First-principles data

| formula | space group | system | method | remark | formation energy with the Fermi level at midgap [eV] |
|---|---|---|---|---|---|
| Au2SrO4 | I4_1/a | Li at the Sr position (LiSr), host decomposition products as atomic reservoirs | r2SCAN with HSE06 band edges | further charges may be stable | 2.40 |
| Al2Se3 | Cc | native Al interstitial (Al_i), at the allowed chemical potentials that minimize its formation energy | r2SCAN+rVV10 with HSE06 band edges | - | 1.54 |
| Y2SrS4 | Pnma | H interstitial (H_i), at the allowed chemical potentials that minimize its formation energy | r2SCAN with HSE06 band edges | - | 1.36 |
| Al3GaN4 | Cm | H interstitial (H_i), at the allowed chemical potentials that minimize its formation energy | r2SCAN with HSE06 band edges | - | 2.33 |
| KNd(SO4)2·H2O | P2_1/c | O monovacancy (VO), Wyckoff site 4e at 0.3, 0.54, 0.53, growth conditions giving the lowest defect formation energy | r2SCAN with HSE06 band edges | - | 1.76 |
| Ba2Bi2O5 | P21/c | O vacancy, site 4e at 0.31 0.73 0.96, in the growth that favours it most | r2SCAN with HSE06 band edges | further charges may be stable | -0.16 |
| ZnWO3F2 | Cmcm | Li on Zn's site, in the growth that favours it most | r2SCAN with HSE06 band edges | further charges may be stable | 0.72 |
| Cd3HgTe4 | P-4m2 | Te-on-Cd antisite defect (TeCd), 2f position, fractional coordinates 0.5, 0.5, 0.25, optimal growth conditions for forming this defect | r2SCAN+rVV10 with HSE06 band edges | further charges may be stable | 1.17 |